U2MoWN8 (I4/mmm) / HSE06 (remark: doubtful: the cell and its end members may not have kept one structure) / alloy formation enthalpy from the P4/mmm parent compounds UWN4 and UMoN4: 0.485 meV atom⁻¹